{"compound": "tetragonal In₂Au₃AgY₆", "space_group": "I4mm", "method": "optB86b-vdW", "remark": "doubtful: it includes the strain energy of another functional's geometry", "mixing enthalpy with respect to P4/mmm Y₃Ag₂In and P4/mmm Y₃Au₂In [meV/atom]": -2.299}